Calculated properties

| compound | space group | theory | result |
|---|---|---|---|
| Cs3Na3As2 | R-3m | PBEsol | volume of the unit cell (hexagonal axes, 24 atoms) 938.1 Å³ |
| AlPO4 | C2, no. 5 | PBEsol | unit cell volume 628.9 Å³; number of formula units Z 6 |
| LuRuIn5 | P4/mmm, no. 123 | WC | conventional cell volume (7 atoms) 154.9 Å³ |
| KFeCr2O8 | C2/m, no. 12 | r²SCAN | unit-cell volume (Z = 2) 361.2 Å³ |
| Mg3HgTe4 | P-43m, no. 215 | HSE06 | unit cell volume 273.0 Å³; number of formula units Z 1 |
| Li2RaSnSe4 | I-42m, no. 121 | PET-MAD-S 1.6 (machine-learned potential) | volume of the conventional unit cell (Z = 2) 461.2 Å³; volume per atom 28.83 Å³ |
| Ru4NiPd3P4 | P-43m, no. 215 | BEEF-vdW | unit cell volume (12 atoms) 172.4 Å³; volume per atom 14.37 Å³ |
| LaBr | P63/mmc | r2SCAN+rVV10 | unit cell volume (4 atoms) 112.2 Å³ |
| Pb3SnO4 | Pm, no. 6 | PBE+D3(BJ) | unit cell volume (8 atoms) 150.7 Å³; volume per atom 18.84 Å³ |
| CsLuTe2 | P6_3/mmc, no. 194 | r2SCAN+rVV10 | unit cell volume (8 atoms) 298.7 Å³ |
| Cs4CaIn2As4 | Pccm, no. 49 | r²SCAN | unit cell volume 863.3 Å³; number of formula units Z 2; volume per atom 39.24 Å³ |
| Fe4Co2Al3Si3 | Imm2, no. 44 | r²SCAN | unit cell volume (24 atoms) 254.9 Å³; volume per atom 10.62 Å³ |